Crystal	Space group	Case	Functional	Remark	Result
SrNb3O7N	Cm	-	r²SCAN	-	E_hull 104 meV atom⁻¹; cohesive energy of the solid 6.56 eV/atom; mass per unit volume 4.74 g/cm3
Ti2Pd2Cu	Cmcm	no spin	r²SCAN	-	mass per unit volume 8.27 g/cm3; cohesive energy of the solid 4.74 eV/atom; DOS at EF 0.763 per eV per atom
Ba(BrO3)2·H2O	Cc	-	DD-r2SCANH with spin-orbit coupling	-	lowest direct band-to-band transition energy minus band gap in DD-r2SCANH 0.05 eV
CdBeTe2	Pmc21	(0 1 0) surface, outermost layer Te, subsurface Be	r2SCAN+rVV10	-	surface energy γ 0.41 J/m²
CaScCu2Pb2	P-3m1	+1.5% biaxial strain in the (0001) plane	GGA-PBEsol	-	minimum optical phonon frequency ω_min at the Γ point (imaginary modes negative) 61.73 cm⁻¹
disodium peroxide (NaO)	Pm-3m	-	r²SCAN	-	largest local moment 1.02 μB; volume magnetization μ0M 0.52 T; abs(P(EF)) 100 %; min(E_non-FM) − EFM 21 meV per magnetic atom
Zr6Ti4Al3Sb3	P-62m	-	r²SCAN	-	ΔEf -0.64 eV/atom
SrTi2O5	Cmcm	-	HSE	-	calculated VBM–CBM gap 3.92 eV
Y3Mg3PdGe2	P-62m	-	r²SCAN	-	average net Bader charge per Y atom 1.58 e; average net Bader charge per Mg atom 1.43 e; average net Bader charge per Pd atom -3.82 e; average net Bader charge per Ge atom -2.60 e
La2NiRh3	R-3m	-	r²SCAN	-	ΔEf -0.65 eV/atom
LaSiO3F	P-62c	-	r²SCAN	-	bulk modulus B0 113 GPa
MgZn2BeO4	I-42m	(1 0 2) surface, outermost layer O, subsurface MgZn2BeO2, from the bulk band edges	r²SCAN	-	E_vac − E_CBM 3.36 eV
BaBeO2	P3121	-	r²SCAN	-	ΔEf -2.76 eV/atom
1T-TiS2	P-3m1	+3.6% shear strain between [1-100] and [11-20]	DFT-LDA	without LO-TO splitting	highest phonon wavenumber at q = 0 (without LO–TO splitting) 385 cm⁻¹
Pt7Al	Fm-3m	at 2 GPa	DFT-LDA	-	average volume per atom 14.5 Å³ per atom
Mo3VS8	P-6m2	at 1.5 GPa	rev-vdW-DF2	-	near-Fermi-level density of states (DOS, window half-width ≈ 0.4 eV) 0.185 states/eV per atom; DOS spin polarization near EF -12.34 %; maximum local spin moment 0.568 μB
cubic YSb(100)/hexagonal CdS(11-20)	-	-	r2SCAN+rVV10 with HSE06 band edges	this method failed a lab check: a barrier's change between two metals on one substrate	Schottky barrier height for electrons 0.286 eV; Schottky barrier height for holes 1.91 eV
ordered Cd0.5Zn0.5O	Pc	-	r²SCAN	-	energy separation between the two highest valence bands 0.14 eV
stillwellite-type LBGO	P31	at 600 K	r²SCAN	-	phonon frequency below which 50% of the heat is carried 59 cm⁻¹; phonon frequency below which 90% of the heat is carried 582 cm⁻¹
strontium trisulfide (SrS3)	P-421m	oxygen incorporated on the sulfur sublattice, site 4e at 0.18 0.68 0.47	HSE	-	(1+/0) CTL above the VBM 0.46 eV; (1+/0) CTL below the CBM 2.13 eV
Bi2CdO4	I41/amd	-	r²SCAN	-	Pugh ratio (K/G) 1.70; longitudinal acoustic velocity 2.74 km s⁻¹; shear wave velocity 1.58 km s⁻¹; mean sound velocity vm 1.75 km s⁻¹; Debye temperature (ΘD) 200 K; minimum phonon thermal conductivity 0.48 W/mK
TaNiGe	Pnma	-	r²SCAN	-	tantalum electric field gradient (Vzz) 9.70 ×10²¹ V/m²; asymmetry parameter of the electric field gradient at Ta 0.31; Ta NQCC (absolute value) 744 MHz; highest zero-field quadrupole resonance frequency of the Ta nuclei 158 MHz; nickel electric field gradient (Vzz) 2.15 ×10²¹ V/m²; asymmetry parameter of the electric field gradient at Ni 0.46
Ni3AgSn2Sb	Cm	(0 1 0) surface, 6.2 Å film	PBEsol+DMFT	-	calculated VBM–CBM gap 0.00 eV
CoNiZnAl	P4mm	-	r²SCAN	The state that began with all its spins parallel has lost its moments, and lies 43 meV per spin above this order in r2SCAN, which is far less than parallel spins do in the model. So its spins don't follow the model, and none of these values can be relied on	⟨μ_spin(Co)⟩ including induced moments 0.60 μB
Ba2CuAg	Pmc21	-	r²SCAN	-	reflectance at 450 nm 45 %; reflectance at 550 nm 57 %; reflectance at 633 nm 60 %; reflectance at 650 nm 60 %
C2H6Cl5SeTa	Cmc21	+2.25% shear strain between [001] and [100]	rVV10	doubtful: the cell may not be fully relaxed	reciprocal of the direction-averaged inverse hole effective mass 3.513 mₑ; energy difference ΔE with respect to the unstrained lattice 0.001 meV atom⁻¹; tangential stress 0.064 GPa
AcSF	P4/nmm	fluorine-on-sulfur antisite	HSE	-	(1+/0) CTL above the VBM 2.89 eV; (1+/0) CTL below the CBM 0.02 eV
Fm-3m Ni(111) on P63/mmc Co(0001)	-	-	r2SCAN+rVV10	-	work of separation W_sep 5.03 J/m²; shortest nearest-neighbour distance across the interface 2.46 Å; work function of the film minus that of the substrate -0.13 eV
Pd5B	P21/c	-	r2SCAN, for the best-conducting or the mean polarisation	above a zero of ε1 at 5.35 eV that is too damped to count	energy of the first plasmon for the polarisation of highest conductivity or averaged over polarisations 22.94 eV
Cu2MnHfS4	I-42m	-	r2SCAN + spin-orbit coupling	-	magnetocrystalline anisotropy K 0.17 MJ/m³; magnetocrystalline anisotropy energy 0.17 meV per magnetic atom
Cd3SnS4	I-42m	-	r²SCAN	-	static εr 13.3
La3Al2Ge2	Immm	-	r²SCAN	metallic, and in good metals electrons carry most of the heat	Pugh ratio (K/G) 1.44; longitudinal acoustic velocity 4.79 km s⁻¹; shear wave velocity 2.88 km s⁻¹; mean sound velocity vm 3.18 km s⁻¹; Debye temperature (ΘD) 319 K; minimum phonon thermal conductivity 0.67 W/mK